Calculated properties

At the SevenNet-l3i5 (machine-learned potential) level, Hf4Zr [I4/m, tetragonal] (remark: without LO-TO splitting) shows a highest optical phonon frequency at Γ of 110 1/cm. According to DFT-r2SCAN, Cs2Al2O(PO4)2 [P-1, triclinic] (remark: without LO-TO splitting) has a highest optical phonon frequency at Γ of 1209 1/cm. At the r2SCAN+rVV10 level, K2MnSe2 [Ibam] (remark: without LO-TO splitting) shows a highest optical phonon frequency at Γ of 237 1/cm. At the PET-OMAD-S (machine-learned potential) level, Zn3STe2 [P-3m1, trigonal] (remark: without LO-TO splitting) shows a highest optical phonon frequency at Γ of 201 1/cm. According to DFT-PBEsol, KInO2 [P-3m1, trigonal] (remark: without LO-TO splitting) has a highest optical phonon frequency at Γ of 466 1/cm. At the DFT-r2SCAN level, Be3CdZn3S7 [R3m, rhombohedral] (remark: without LO-TO splitting) shows a highest optical phonon frequency at Γ of 640 1/cm. At the DFT-PBEsol level, Sn5SeTe4 [R-3m] (remark: without LO-TO splitting) shows a highest optical phonon frequency at Γ of 140 1/cm. According to MACE-MPA-0 (machine-learned potential), EuAg5 [F-43m, cubic] (remark: without LO-TO splitting) has a highest optical phonon frequency at Γ of 193 1/cm. According to SevenNet-l3i5 (machine-learned potential), YScIn2N4 [I-4m2, tetragonal] (remark: without LO-TO splitting) has a highest optical phonon frequency at Γ of 519 1/cm. At the DFT-PBEsol level, Cs3AuI2 [I4/mmm, tetragonal] (remark: without LO-TO splitting) shows a highest optical phonon frequency at Γ of 71 1/cm. At the r2SCAN+rVV10 level, Cu2MnGeTe4 [I-42m] (remark: without LO-TO splitting) shows a highest optical phonon frequency at Γ of 223 1/cm. At the r2SCAN+D3(BJ) level, zirconium triselenide [P2_1/m, monoclinic] (-1% [010] uniaxial strain) (remark: without LO-TO splitting) shows a highest optical phonon frequency at Γ of 304 1/cm. Experiment gives unstrained ZrSe3 (ZrSe3 type, P21/m) a highest zone-centre phonon of 302 cm⁻¹ (Ag mode, Se-Se pair stretch, Raman). At the SevenNet-l3i5 (machine-learned potential) level, PbRu2O6 [P-31m] (remark: without LO-TO splitting) shows a highest optical phonon frequency at Γ of 550 1/cm. According to r2SCAN+rVV10, tin selenide [P2_1/m, monoclinic] (remark: without LO-TO splitting) has a highest optical phonon frequency at Γ of 164 1/cm. At the optPBE-vdW level, Nb3Pd [Pm-3n] (on the lattice of V3Pd) (remark: without LO-TO splitting) shows a highest optical phonon frequency at Γ of 342 1/cm. According to DFT-PBEsol, Ag2CuIn9 [C2/m, monoclinic] (remark: without LO-TO splitting) has a highest optical phonon frequency at Γ of 174 1/cm.